DFT results

We ran Boltzmann equation in r2SCAN+rVV10 on Br₂ClSi (C2/m, #12) (remark: relaxed again to an a axis 10% shorter than its try's) and found that its r2SCAN BTE mode-averaged phonon linewidth normalized by frequency at 300 K is 12.65 %.

We ran r2SCAN on Cd₃STe₂ (P3m1, #156) and found that its r2SCAN-BTE phonon thermal conductivity at 300 K, maximised over all directions is 3.65 W/(m·K).

We ran r2SCAN on AlTa3(PO4)6 (R3) and found that its refractive index n⊥ for polarisation normal to c is 1.739 and its refractive index for light polarized along the c axis is 1.709.

When CaLaMgO₆Ta (P2₁, #4) is calculated with r2SCAN, the net magnetization is 0.0 μB/atom.

When AlCoHfRu (Imm2, #44) is calculated with HISS, the calculated E_gap is 0.9 eV.

When AcC₂ (I4/mmm, #139) is calculated with r2SCAN, the R at λ = 450 nm is 37 %, the R at λ = 550 nm is 81 %, the R at λ = 633 nm is 87 % and the R at λ = 650 nm is 87 %.

When Ge₂Ni₉W (P4/mmm, #123) is calculated with r2SCAN, the Vzz(W) is 9.68 ×10²¹ V/m², the EFG asymmetry parameter η at the W site is 0.00, the Vzz(Ge) is 1.04 ×10²¹ V/m², the EFG asymmetry parameter η at the Ge site is 0.00, the Ge quadrupolar coupling constant CQ (absolute value) is 4.94 MHz and the max. NQR freq. (Ge) is 0.823 MHz.

When holes in β-Hf₂O₉P₂ is calculated with HSE06 + SOC, the Seebeck coefficient (1e+18 cm⁻³ doping, 900 K) is 792 uV/K, the Seebeck coefficient (1e+19 cm⁻³ doping, 900 K) is 594 uV/K, the Seebeck coefficient (1e+20 cm⁻³ doping, 900 K) is 396 uV/K and the Seebeck coefficient (1e+21 cm⁻³ doping, 900 K) is 203 uV/K.